Simulation summary

Calculations on CoTeBr (P3m1) (cell parameters taken from RhTeBr) with DFT-HSE06 yield a computed band gap of 1.4 eV.
Calculations on GdYH2O2 (Pmc21) with DFT-HSE06 yield a computed band gap of 3.9 eV.
With DFT-r2SCAN, we obtain for GeO$_2$ (Ama2) a computed band gap of 4.5 eV. In the lab, GeO2 (rutile, P42/mnm) shows a band gap of 4.68 eV.
With DFT-r2SCAN, we obtain for TiO$_2$ (Pnma) a computed band gap of 3.6 eV. Experimentally, TiO2 (phase not stated) has a band gap of 3.05 eV (at T above 800 K).
With PBEsol+SOC, we obtain for Sc$_2$MnOs$_2$Sn (P$\bar{3}$m1) a computed band gap of 0.0 eV.
With DFT-HSE06, we obtain for AgSbSeS (R3m) a computed band gap of 1.6 eV.
With DFT-HSE06, we obtain for CaAs$_2$ (Cmcm) a computed band gap of 0.0 eV.
Calculations on LiTlZrF$_6$ (P$\bar{3}$1c) with DFT-HSE06 yield a computed band gap of 6.7 eV.
With DFT (LDA), we obtain for BaAg$_2$SnS$_2$Se$_2$ (C2) a computed band gap of 0.2 eV.
With DFT-HSE06, we obtain for CrNi$_5$Ir$_6$ (C2/m) a computed band gap of 0.0 eV.
With DFT (LDA), we obtain for a (0001)-oriented MgCu$_2$Zn$_4$ surface (R$\bar{3}$m) (film thickness 6.2 Å) a computed band gap of 0.0 eV.
With DFT-r2SCAN, we obtain for Nb$_2$Rh$_4$Zn$_3$ (C2/m) a computed band gap of 0.0 eV.
Calculations on TiMoN2 (I41/amd) (on the lattice of TiNbN2) with HSEsol yield a computed band gap of 0.0 eV.
Calculations on an atomically thin sheet of PtSe$_4$ (P2$_1$/c) (1-layer-thick film) with r2SCAN+D3(BJ) yield a computed band gap of 0.0 eV.
With DFT-HSE06, we obtain for Hf$_2$CrN (P$\bar{3}$m1) a computed band gap of 0.0 eV.
With mBEEF, we obtain for TaPt2S3Se3 (Cm) a computed band gap of 0.0 eV.
Calculations on Sr$_2$TeI$_2$ (P$\bar{3}$m1) (under biaxial strain of -1% in the (0001) plane) with HSE06+D3 yield a computed band gap of 3.5 eV.
Calculations on LiAu$_2$SbS$_4$ (I$\bar{4}$) with HSE12s yield a computed band gap of 1.1 eV.
Calculations on Mn$_3$Po$_2$Te (Pmmn) with r2SCAN+rVV10 yield a computed band gap of 1.1 eV.
Calculations on SrAl (R$\bar{3}$m) with r2SCAN+rVV10 yield a computed band gap of 0.0 eV.
With DFT-HSE06, we obtain for Li$_2$BaCaAs$_2$ (P$\bar{3}$m1) a computed band gap of 1.2 eV.
With GW (G₀W₀@r2SCAN), we obtain for HfB2O5 (P21/c) a computed band gap of 7.2 eV.
Calculations on Y$_2$ScInN$_4$ (Pmmm) with DFT (LDA) yield a computed band gap of 0.5 eV.
With DFT-HSE06, we obtain for C$_{20}$H$_{22}$N$_2$O$_{10}$S$_2$Zn (C2/m) a computed band gap of 3.6 eV.